Computed values

r2SCAN linear response, Monte Carlo predicts that KFePdF6 (space group #51) has a Néel temperature by linear response of 622 K.